Calculations on HfZrCN (P3m1) with DFT (PBE) yield a cell volume of 49.69 Å³, a number of atoms in the cell of 4 and a volume per atom of 12.42 Å³.
With GFN1-xTB (tight binding), we obtain for lead monoselenide (Cmcm) (remark: doubtful: it relaxed to a cell whose proportions differ from the given one's by over 8%) a cell volume of 207.4 Å³ and a number of formula units Z of 4.
With r2SCAN meta-GGA, we obtain for Ba$_{4}$P$_{2}$O (Cmce) a cell volume of 893.5 Å³ and a number of atoms in the cell of 28.
With r2SCAN meta-GGA, we obtain for Ir$_{3}$Zn$_{2}$Si (P-3m1) a cell volume of 79.14 Å³ and a number of formula units Z of 1.
Calculations on TiWMoNi (F-43m) with EAM (force field) yield a cell volume (16 atoms) of 244.5 Å³.
Calculations on tetragonal double perovskite barium holmium tantalate with CHGNet 0.3.0 (machine-learned potential) (remark: doubtful) yield a cell volume (Z = 2) of 308.7 Å³.
Calculations on bismuth oxytelluride (I4/mmm) with DFT (PBE) yield a cell volume (10 atoms) of 211.9 Å³.
With r2SCAN meta-GGA, we obtain for YbYSc$_{2}$O$_{6}$ (Pmc2$_{1}$) a cell volume of 242.4 Å³ and a number of atoms in the cell of 20.
With DFT (PBEsol), we obtain for CdNi$_{4}$Ga$_{3}$ (R-3m) a cell volume (hexagonal axes) of 302.5 Å³ and a number of atoms in the cell of 24.
Calculations on La$_{2}$(CO$_{3}$)$_{3}$ (R-3c) with HSE06 hybrid DFT yield a cell volume (hexagonal axes, 84 atoms) of 1202 Å³.
With r²SCAN+rVV10, we obtain for IrSbTe$_{4}$ (P1) a cell volume of 720.7 Å³ and a number of atoms in the cell of 24.
With r²SCAN+rVV10, we obtain for LiAc2USe6 (R3) a cell volume (hexagonal axes, 30 atoms) of 842.1 Å³.
With DFT (PBEsol), we obtain for Li$_{2}$Ag (P6/mmm) a cell volume (Z = 1) of 46.92 Å³.
Calculations on Cd3Zn2Se2Te3 (Imm2) with Stillinger-Weber (force field) yield a cell volume (20 atoms) of 581.8 Å³.
Calculations on LiTaRuGe (F-43m) with PET-OMat-S (machine-learned potential) yield a cell volume (Z = 4) of 228.9 Å³ and a volume per atom of 14.30 Å³.
Calculations on RbCrSe (P4/nmm) with r²SCAN+rVV10 yield a cell volume of 156.2 Å³ and a number of formula units Z of 2.